Calculated properties

Formula, Symmetry, Functional, Remark, Result
RbMgH₂Cl, P4/mmm, r²SCAN, -, cell volume V 93.39 Å³; number of atoms in the cell 5; volume per atom 18.68 Å³
Ni, Im-3m, DFT-LDA, -, cell volume V (2 atoms) 20.10 Å³
CmPd₃, Pm3̄m, GGA-PBEsol, -, cell volume V 68.31 Å³; number of atoms in the cell 4; volume per atom 17.08 Å³
TaNi3, P63/mmc, GGA-PBEsol, -, cell volume V 95.04 Å³; number of atoms in the cell 8
HfCrN, P4/nmm, r²SCAN, -, cell volume V (6 atoms) 70.92 Å³
Cu₂AgSn₆, C2/m, SevenNet-l3i5 (machine-learned potential), -, cell volume V (18 atoms) 418.4 Å³
NpAsSe, P21/m, r²SCAN, -, cell volume V (6 atoms) 142.0 Å³
Ba₂TiSnO₆, Fm3̄m, DFT-LDA, -, cell volume V 516.7 Å³; number of formula units Z 4
Bi3SbS6, P21/m, r²SCAN+D4, -, cell volume V 519.6 Å³; number of atoms in the cell 20; volume per atom 25.98 Å³
BaSc₂B₂O₇, R32, r²SCAN, -, "cell volume V (hexagonal axes, 36 atoms) 638.3 Å³; volume per atom 17.73 Å³"
Rb₆RuF₁₂, R3̄, r²SCAN, -, "cell volume V (hexagonal axes, Z = 3) 1383 Å³"
AlB2-type scandium diboride, -, GGA-PBEsol, -, cell volume V 29.49 Å³; number of formula units Z 1; volume per atom 9.831 Å³
BaCaSn₂O₆, Fm3̄m, r²SCAN+D3(BJ), -, cell volume V 538.2 Å³; number of formula units Z 4
Ta₃GeN, Cmcm, r²SCAN+rVV10, -, cell volume V (Z = 4) 283.2 Å³
Cd₂MnTe₃, P6₃mc, SOGGA, not the ground state, cell volume V 390.9 Å³; number of formula units Z 2; volume per atom 32.57 Å³
LaCuAl2Ga, I4mm, GGA-PBEsol, -, cell volume V (10 atoms) 188.6 Å³